{"compound": "BiFeO3", "space_group": "R-3c", "method": "r2SCAN+U", "n(Bi 6s) per atom summed over filled states": 1.8, "band center ε_6s − E_VBM of occupied Bi states [eV]": -8.83, "n(Bi 6p) per atom summed over filled states": 1.3, "band center ε_6p − E_VBM of occupied Bi states [eV]": -3.87, "n(Fe 3d) per atom summed over filled states": 5.7, "band center ε_3d − E_VBM of occupied Fe states [eV]": -5.57}
{"compound": "Cs8Au4HBr3", "space_group": "R-3m", "method": "r2SCAN+rVV10", "n(Cs 5p) per atom summed over filled states": 6.0, "band center ε_5p − E_VBM of occupied Cs states [eV]": -8.26, "n(Au 5d) per atom summed over filled states": 10, "band center ε_5d − E_VBM of occupied Au states [eV]": -2.01, "n(H 1s) per atom summed over filled states": 1.6, "band center ε_1s − E_VBM of occupied H states [eV]": -0.18}
{"compound": "CaTiO3", "space_group": "P21/c", "method": "r2SCAN meta-GGA", "n(Ti 3d) per atom summed over filled states": 2.0, "band center ε_3d − E_VBM of occupied Ti states [eV]": -2.58, "n(O 2p) per atom summed over filled states": 5.0, "band center ε_2p − E_VBM of occupied O states [eV]": -1.75}
{"compound": "La2O4Pd", "space_group": "Cmce", "method": "r2SCAN meta-GGA", "n(O 2p) per atom summed over filled states": 4.8, "band center ε_2p − E_VBM of occupied O states [eV]": -2.24}
{"compound": "AsPt3Y", "space_group": "I4mm", "method": "r2SCAN meta-GGA", "n(As 4p) per atom summed over filled states": 3.5, "barycentre of the filled part of the As 4p band referenced to the Fermi energy [eV]": -5.57}
{"compound": "LaSc2Ge4", "space_group": "Immm", "method": "r2SCAN meta-GGA", "n(Ge 4s) per atom summed over filled states": 1.4, "barycentre of the filled part of the Ge 4s band referenced to the Fermi energy [eV]": -8.71, "n(Ge 4p) per atom summed over filled states": 2.9, "barycentre of the filled part of the Ge 4p band referenced to the Fermi energy [eV]": -2.92}
{"compound": "Mo2NpO6", "space_group": "P42/mnm", "method": "r2SCAN+U", "n(Np 6d) per atom summed over filled states": 1.5, "barycentre of the filled part of the Np 6d band referenced to the Fermi energy [eV]": -5.34, "n(Np 5f) per atom summed over filled states": 3.7, "barycentre of the filled part of the Np 5f band referenced to the Fermi energy [eV]": -2.02, "n(Mo 4d) per atom summed over filled states": 3.8, "barycentre of the filled part of the Mo 4d band referenced to the Fermi energy [eV]": -3.85}
{"compound": "AmCuO8W2", "space_group": "P-1", "method": "r2SCAN meta-GGA", "n(Cu 3d) per atom summed over filled states": 9.7, "band center ε_3d − E_VBM of occupied Cu states [eV]": -0.89, "n(Am 6d) per atom summed over filled states": 1.1, "band center ε_6d − E_VBM of occupied Am states [eV]": -5.46, "n(Am 5f) per atom summed over filled states": 6.2, "band center ε_5f − E_VBM of occupied Am states [eV]": -1.04}
{"compound": "B6Co20W3", "space_group": "Fm-3m", "method": "r2SCAN meta-GGA", "n(W 5d) per atom summed over filled states": 4.9, "barycentre of the filled part of the W 5d band referenced to the Fermi energy [eV]": -3.63, "n(Co 3d) per atom summed over filled states": 7.8, "barycentre of the filled part of the Co 3d band referenced to the Fermi energy [eV]": -2.60, "n(B 2p) per atom summed over filled states": 2.8, "barycentre of the filled part of the B 2p band referenced to the Fermi energy [eV]": -4.79}
{"compound": "CaCsO9P3", "space_group": "Pnma", "method": "r2SCAN meta-GGA", "n(Cs 5p) per atom summed over filled states": 6.0, "band center ε_5p − E_VBM of occupied Cs states [eV]": -5.46, "n(P 3p) per atom summed over filled states": 1.1, "band center ε_3p − E_VBM of occupied P states [eV]": -5.27, "n(O 2p) per atom summed over filled states": 5.1, "band center ε_2p − E_VBM of occupied O states [eV]": -2.54}
{"compound": "Nb2PdPt9", "space_group": "P4/mmm", "method": "r2SCAN meta-GGA", "n(Nb 4d) per atom summed over filled states": 4.0, "barycentre of the filled part of the Nb 4d band referenced to the Fermi energy [eV]": -3.98, "n(Pd 4d) per atom summed over filled states": 9.3, "barycentre of the filled part of the Pd 4d band referenced to the Fermi energy [eV]": -2.43, "n(Pt 5d) per atom summed over filled states": 8.9, "barycentre of the filled part of the Pt 5d band referenced to the Fermi energy [eV]": -3.78}
{"compound": "BaPd3Sb", "space_group": "Imma", "method": "r2SCAN meta-GGA", "n(Sb 5p) per atom summed over filled states": 3.8, "barycentre of the filled part of the Sb 5p band referenced to the Fermi energy [eV]": -3.36}
{"compound": "Cs2MgTe2", "space_group": "Ibam", "method": "r2SCAN+rVV10", "n(Cs 5p) per atom summed over filled states": 6.0, "band center ε_5p − E_VBM of occupied Cs states [eV]": -8.42, "n(Te 5s) per atom summed over filled states": 1.9, "band center ε_5s − E_VBM of occupied Te states [eV]": -9.65, "n(Te 5p) per atom summed over filled states": 5.3, "band center ε_5p − E_VBM of occupied Te states [eV]": -1.00}
{"compound": "C8H10MnN4O6", "space_group": "P21/c", "method": "r2SCAN+rVV10", "n(Mn 3d) per atom summed over filled states": 5.2, "band center ε_3d − E_VBM of occupied Mn states [eV]": -1.78, "n(C 2p) per atom summed over filled states": 2.4, "band center ε_2p − E_VBM of occupied C states [eV]": -6.09, "n(O 2p) per atom summed over filled states": 4.8, "band center ε_2p − E_VBM of occupied O states [eV]": -5.01}
{"compound": "Li2PbTcCl8", "space_group": "P-1", "method": "r2SCAN+rVV10", "n(Pb 6s) per atom summed over filled states": 2.0, "band center ε_6s − E_VBM of occupied Pb states [eV]": -6.17, "n(Pb 6p) per atom summed over filled states": 1.2, "n(Tc 4d) per atom summed over filled states": 5.1, "band center ε_4d − E_VBM of occupied Tc states [eV]": -2.99, "n(Cl 3p) per atom summed over filled states": 5.5}
{"compound": "Te3V2", "space_group": "P21/m", "method": "r2SCAN meta-GGA", "n(V 3d) per atom summed over filled states": 3.8, "barycentre of the filled part of the V 3d band referenced to the Fermi energy [eV]": -1.78, "n(Te 5s) per atom summed over filled states": 1.8, "barycentre of the filled part of the Te 5s band referenced to the Fermi energy [eV]": -11.47, "n(Te 5p) per atom summed over filled states": 4.5, "barycentre of the filled part of the Te 5p band referenced to the Fermi energy [eV]": -3.13}
{"compound": "MnO6TaV", "space_group": "P-31c", "method": "r2SCAN+U", "n(Mn 3d) per atom summed over filled states": 5.1, "band center ε_3d − E_VBM of occupied Mn states [eV]": -2.30, "n(Ta 5d) per atom summed over filled states": 2.3, "band center ε_5d − E_VBM of occupied Ta states [eV]": -4.74, "n(V 3d) per atom summed over filled states": 2.8, "band center ε_3d − E_VBM of occupied V states [eV]": -4.48}
{"compound": "InS4Sb", "space_group": "Imma", "method": "r2SCAN meta-GGA", "n(In 5s) per atom summed over filled states": 0.9, "band center ε_5s − E_VBM of occupied In states [eV]": -5.88, "n(In 5p) per atom summed over filled states": 1.6, "n(Sb 5s) per atom summed over filled states": 1.4, "band center ε_5s − E_VBM of occupied Sb states [eV]": -10.18, "n(Sb 5p) per atom summed over filled states": 2.5}
{"compound": "Ba2Pd4AgIn3", "space_group": "P-4m2", "method": "r2SCAN meta-GGA", "n(In 5s) per atom summed over filled states": 1.4, "barycentre of the filled part of the In 5s band referenced to the Fermi energy [eV]": -5.57, "n(In 5p) per atom summed over filled states": 2.2, "barycentre of the filled part of the In 5p band referenced to the Fermi energy [eV]": -2.37}
{"compound": "InPd2Zn", "space_group": "Fm-3m", "method": "r2SCAN meta-GGA", "n(Pd 4d) per atom summed over filled states": 9.5, "barycentre of the filled part of the Pd 4d band referenced to the Fermi energy [eV]": -3.30, "n(Zn 3d) per atom summed over filled states": 10, "barycentre of the filled part of the Zn 3d band referenced to the Fermi energy [eV]": -7.57, "n(In 5s) per atom summed over filled states": 1.2, "barycentre of the filled part of the In 5s band referenced to the Fermi energy [eV]": -6.64}
{"compound": "ordered Hf0.5Ti0.5F3", "space_group": "R-3m", "method": "r2SCAN+U", "n(Hf 5d) per atom summed over filled states": 1.4, "band center ε_5d − E_VBM of occupied Hf states [eV]": -8.28, "n(Ti 3d) per atom summed over filled states": 2.4, "band center ε_3d − E_VBM of occupied Ti states [eV]": -1.19, "n(F 2p) per atom summed over filled states": 5.6, "band center ε_2p − E_VBM of occupied F states [eV]": -7.36}
{"compound": "PdH6C4O4", "space_group": "P21/m", "method": "r2SCAN+rVV10", "n(O 2p) per atom summed over filled states": 4.6, "band center ε_2p − E_VBM of occupied O states [eV]": -5.76}
{"compound": "Na3Np2PuSe6", "space_group": "C2/m", "method": "r2SCAN+rVV10", "n(Se 4p) per atom summed over filled states": 4.7, "band center ε_4p − E_VBM of occupied Se states [eV]": -2.84}
{"compound": "Al2O12PbSe4", "space_group": "P1", "method": "r2SCAN meta-GGA", "n(Se 4p) per atom summed over filled states": 2.1, "band center ε_4p − E_VBM of occupied Se states [eV]": -4.97, "n(O 2p) per atom summed over filled states": 4.9, "band center ε_2p − E_VBM of occupied O states [eV]": -2.89}